When CoPt2Se4 (space group Fd-3m) is calculated with DFT-r2SCAN, the cell volume (56 atoms) is 1116 Å³ and the volume per atom is 19.92 Å³.
When Ag2CaNI (space group P4/mmm) is calculated with DFT-PBE, the cell volume (Z = 1) is 103.9 Å³ and the volume per atom is 20.78 Å³.
When Sc3Hf4N8 (space group C2/m) is calculated with DFT-r2SCAN, the cell volume is 363.9 Å³ and the number of atoms in the cell is 30.
We ran DFT-PBEsol on Lu2BiSbO6 (space group R3) and found that its cell volume (hexagonal axes) is 460.0 Å³, its number of atoms in the cell is 30 and its volume per atom is 15.33 Å³.
We ran MACE-MPA-0 (machine-learned potential) on O5SnW (space group Amm2) and found that its cell volume (14 atoms) is 202.9 Å³.
When Ni6Y3Zn5 (space group Immm) is calculated with DFT-r2SCAN, the cell volume (28 atoms) is 434.0 Å³.
We ran DFT-r2SCAN on tetragonal InTe2Tl and found that its cell volume is 545.4 Å³ and its number of formula units Z is 4.
We ran DFT-PBEsol on Mo2Ta (space group Fd-3m) and found that its cell volume (24 atoms) is 399.0 Å³.
We ran r2SCAN+U on Tl2HgUI6 (space group P1) and found that its cell volume is 500.2 Å³ and its number of formula units Z is 1.
We ran PET-OMat-S (machine-learned potential) on RuSc2Zn4 (space group P4/nmm) and found that its cell volume (Z = 2) is 231.4 Å³.
When CdHg4MgP4 (space group C2/m) is calculated with DFT-PBEsol, the cell volume is 419.7 Å³ and the number of formula units Z is 2.
When CdO3Zn2 (space group P6_3mc) is calculated with DFT-PBEsol, the cell volume (12 atoms) is 157.0 Å³.
When rhombohedral GeSe is calculated with DFT-r2SCAN (remark: doubtful: it relaxed to a cell whose proportions differ from the given one's by over 8%), the cell volume (hexagonal axes, 6 atoms) is 142.2 Å³.
We ran DFT-r2SCAN on C4Sc2Ti3 (space group C2/m) and found that its cell volume (18 atoms) is 222.1 Å³.
When CrPtSe2 (space group P-3m1) is calculated with MACE-MPA-0 (machine-learned potential), the cell volume is 76.21 Å³ and the number of formula units Z is 1.
We ran SCAN on GeTe3 (space group P4/mmm) and found that its cell volume (Z = 1) is 117.0 Å³.
We ran DFT-r2SCAN on Nb2N (space group I41/amd) and found that its cell volume is 159.8 Å³ and its number of formula units Z is 4.
We ran DFT-r2SCAN on rutile-type F2Fe and found that its cell volume is 72.06 Å³ and its number of formula units Z is 2.
We ran DFT-r2SCAN on AmO6Sr2Ti (space group P4/mmm) and found that its cell volume (10 atoms) is 141.2 Å³.
We ran GAM on ZnLuGaSeTe3 (space group P1) and found that its cell volume is 247.8 Å³ and its number of formula units Z is 1.
When Pd2RhZn5 (space group I4/mmm) is calculated with DFT-r2SCAN, the cell volume is 220.5 Å³, the number of formula units Z is 2 and the volume per atom is 13.78 Å³.
We ran DFT-r2SCAN on GeSc2Te (space group R-3m) and found that its cell volume (hexagonal axes, Z = 3) is 280.7 Å³.
We ran DFT-r2SCAN on CTi3 (space group Immm) and found that its cell volume (8 atoms) is 116.8 Å³.
When Cl6MoNi (space group C2) is calculated with r2SCAN+U, the cell volume (16 atoms) is 402.4 Å³.